Simulation summary

Formula	Space group	Theory	Result
ordered K0.5Na0.5Bi4O6I	Immm, No. 71	SevenNet-0 (machine-learned potential)	cell volume (48 atoms) 1254 Å³
barium iridium oxide Ba6Ir5O16	Cmce, No. 64	r2SCAN meta-GGA	cell volume 1608 Å³; number of atoms in the cell 108; volume per atom 14.89 Å³